Computed values

Compound; Functional; Remark; Electron injection barrier [eV]; Hole injection barrier [eV]
NbAs(001) contact on LiZnP(110); r²SCAN+rVV10 with HSE06 band edges; this method failed a lab check: a barrier's change between two metals on one substrate; 0.96; 0.90
MgCu2 in contact with O-terminated diamond(111); r²SCAN with HSE06 band edges; this method failed its lab check; 4.52; 0.78
CoSi2 in contact with ZnSe(001); r²SCAN with HSE06 band edges; "this method failed a lab check: a barrier's change between two contacts on one III–V crystal; this method failed a lab check: a barrier's change between two nitrides or other such compounds on Si or Ge"; 1.09; 1.20
single-layer PdS2 in contact with Pt(110); r²SCAN+rVV10 with HSE06 band edges; "the sheet didn't stay whole; this method failed a lab check: a barrier's change between two contacts, against spectra"; 0.858; 1.38
Lu in contact with InAlAs2(001); r²SCAN with HSE06 band edges; "this method failed a lab check: a barrier's change between two contacts on one III–V crystal; this method failed a lab check: a barrier's change between two nitrides or other such compounds on Si or Ge"; -0.0125; 1.37
WN(10-12) contact on SrTiO3(100); r²SCAN+rVV10 with HSE06 band edges; this method failed a lab check: a barrier's change between two metals on one substrate; 0.36; 2.97
monolayer GeS on V(110); r²SCAN+rVV10 with HSE06 band edges; "the sheet didn't stay whole; this method failed a lab check: a barrier's change between two contacts, against spectra"; 1.201; 1.198
NbPt2 in contact with β-Ga2O3(010); r²SCAN with HSE06 band edges; this method failed its lab check; 0.39; 3.79